First-principles data

* orthorhombic HfMoGe (space group Pnma): DFT-r2SCAN density of states N(E) averaged over approximately EF ± 0.4 eV 0.417 states/eV per atom
* PdSb2F12 (space group P-1): r2SCAN+rVV10 constant-volume specific heat (Cv, 298 K) 0.522 J/g·K
* monoclinic Cu₃Zn₄Al (space group C2/m): DFT-r2SCAN worst-axis resistivity scaling figure of merit ρ0 × λ 11.0 ×10⁻¹⁶ Ω m²
* monoclinic La₆BiSe₅ (space group C2/m): DFT-HSE06 computed Eg 0.00 eV
* monoclinic Mn₂CrO₄ (space group C2/c): r2SCAN+U formation enthalpy -2.19 eV/atom
* monoclinic KHg(SCN)₃ (space group P2₁/m): DFT-r2SCAN Vzz(K) -1.26 ×10²¹ V/m², EFG asymmetry parameter η at the K site 0.45, K quadrupolar coupling constant CQ (absolute value) 1.83 MHz, highest K NQR frequency 0.946 MHz
* PbZn4Te5 (space group I-4m2): PET-OMat-S (machine-learned potential) C11 60.95 GPa, C12 18.26 GPa, C13 30.90 GPa, C33 57.86 GPa, C44 -147.4 GPa
* hexagonal KAgSe (space group P6₃/mmc): r2SCAN+rVV10 Ag–Se nearest-neighbor distance 2.61 Å, K–Ag nearest-neighbor distance 3.44 Å
* cubic Tm₄Ir₇Ge₆ (space group Im3̄m): DFT-r2SCAN EFG asymmetry parameter η at the Ge site 0.00
* monoclinic Pu(SeO₃)₂ (space group P2₁/c): DFT-r2SCAN bulk modulus B 46 GPa
* tetragonal Al₂BiSb (space group I4̄2d), O substituting for Bi: DFT-HSE06 E(+/-) - E_VBM 0.53 eV, E_CBM - E(+/-) 0.73 eV
* anti-ThCr2Si2-type Ce₂BiO₂: DFT-r2SCAN ratio of absorption cross-section to particle volume for a small sphere suspended in water at wavelengths of 400 to 700 nm 18 μm²/μm³, ratio of absorption cross-section to particle volume for a small sphere suspended in water at wavelengths of 700 to 1350 nm 13 μm²/μm³
* hexagonal K₆InTe₄Cl (space group P6₃mc), at T = 300 K: r2SCAN+rVV10 κL ∥ a (within one 100 nm grain) 0.34 W/m-K, b-axis lattice thermal conductivity of a single 100 nm grain 0.34 W/m-K, κL ∥ c (within one 100 nm grain) 0.30 W/m-K
* monoclinic Hf₂ZrPd₄P₄ (space group Pm): DFT-r2SCAN bulk modulus B 151 GPa
* tetragonal K₂Li₃MnO₄ (space group I4₁/acd): r2SCANh largest local moment 3.08 Bohr magnetons, volume magnetization μ0M 0.00 T, energy gain of the FM state over the most stable alternative spin configuration -7 meV per magnetic atom
* tetragonal Ti₄MoRh₃ (space group P4/mmm): TM (remark: doubtful: it includes the strain energy of another functional's geometry) formation enthalpy -0.62 eV/atom
* cubic ScNi₂In(110) surface (space group Fm3̄m), spin-restricted: DFT-r2SCAN E_vac − EF 4.01 eV
* monoclinic YSc₃O₆ (space group P2₁/m), O vacancy defect, Wyck. 2e, frac. coords 0.47 0.25 0.1, defect's lowest-energy growth limit: r2SCAN with HSE06 band edges (remark: further charges may be stable) formation energy at the VBM for charge state +2 -7.01 eV, formation energy at the VBM for charge state +1 -3.71 eV, formation energy at the VBM for charge state 0 0.20 eV
* cubic Nb₃Sn, ε_biax = +3% in the (001) plane: DFT-PBEsol (remark: doubtful) strain energy per atom 20.95 meV per atom
* monoclinic Y₄RhGa (space group C2/c): DFT-r2SCAN max. atomic-sphere spin moment ms 0.08 Bohr magnetons
* orthorhombic La₃BiO₄Cl₄ (space group Amm2): DFT-r2SCAN Bi–O nearest-neighbor distance 2.24 Å, La–O nearest-neighbor distance 2.38 Å, La–Cl nearest-neighbor distance 3.11 Å
* orthorhombic La₅ON₄ (space group Immm): DFT-r2SCAN (remark: metallic, and in good metals electrons carry most of the heat) bulk modulus divided by modulus of rigidity 1.89, longitudinal sound velocity vL 5.67 km/s, transverse sound velocity 3.16 km/s, average elastic wave velocity vm 3.52 km/s, Debye temperature θD 397 K, minimum lattice contribution to the thermal conductivity 0.96 W/m-K
* WTe2 (space group Pnma): r2SCAN+D3(BJ) mass density 9.318 g cm⁻³, mean nearest-neighbour (NN) spacing 2.742 Å, a 6.270 Å, length of lattice vector b 3.501 Å, c-axis lattice parameter 14.26 Å, mean bond length at the W site for 8-fold coordination 2.783 Å [observed: WTe2 (Pmn21): density = 9.43 g/cm³]
* monoclinic Cu₃POSe₃ (space group Cm), Ge substituting for Se: the study of a defect (r2SCAN, against HSE06's band edges) E_form (mid-gap Fermi level, growth conditions favoring the defect) 2.78 eV, formation energy of the defect on its preferred site (Fermi level at midgap, most favourable chemical potentials) 2.70 eV